compound & space group & system & functional & δ(Os) relative to the ¹⁸⁹Ir source [mm/s] \\
\hline
OsO$_4$ & I$\bar{4}$2m, No. 121 & 189Os Mössbauer parameters & r2SCAN+rVV10 & -3.62 \\
U$_2$OsC$_2$ & I4/mmm, No. 139 & 189Os Mössbauer parameters & DFT-r2SCAN & -0.92 \\
Na3Ca2OsO6 & C2/m & 189Os Mössbauer spectrum & DFT-r2SCAN & 0.07 \\